Mg4CdIn3 [P4/mmm] was studied in r²SCAN, where its plasma frequency equals 8.73 eV, its rms Fermi velocity equals 13.3 ×10⁵ m/s, its resistivity times mean free path equals 9.01 ×10⁻¹⁶ Ω m², its lowest plasma frequency equals 8.02 eV, its highest plasma frequency equals 9.06 eV and its resistivity times mean free path along best axis equals 8.48 ×10⁻¹⁶ Ω m².
A (100)-oriented surface of Hf2WSi2 [No. 127] (13.2 Å film) was studied in SevenNet-l3i5 (machine-learned potential), where its surface energy equals 2.3 J/m².
Within r2SCAN+D4, Ba2MgSeO6 [Fm-3m] is found to have a static dielectric constant of 16.
NaPt2Se3 [No. 186] was studied in AMSET without the carriers' screening of phonons (r2SCAN's bands fitted to HSE06's, with spin-orbit coupling), where its share of polar phonons in the pure crystal's scattering of electrons at 900 K equals 93 %, its ratio of the best axis's peak power factor with electrons at 900 K by AMSET to the worst axis's at that doping equals 32.6, its peak power factor with electrons at 900 K by AMSET along the best axis equals 49.9 μW/(cm K²), its conductivity with 10¹⁹ electrons per cm³ at 900 K by AMSET equals 30 S/cm and its mobility with 10¹⁹ electrons per cm³ at 900 K by AMSET equals 18 cm²/(V s).
Within r2SCAN+rVV10 shifted to the HSE06 gap, KRaCl3 [R-3] is found to have a refractive index at 589 nm (across c) of 1.61 and a refractive index at 589 nm (along c) of 1.59.
A (10-1)-oriented surface of Ti3ON [No. 12] was studied in r²SCAN, where its surface energy equals 1.6 J/m².
ZnAlAsSe [No. 160] was studied in r²SCAN, where its density equals 4.49 g/cm³, its energy above competing phases equals 0 meV/atom and its cohesive energy equals 3.35 eV/atom.
Ni2Ir [No. 63] was studied in r²SCAN, where its formation energy equals 0.0 eV per atom.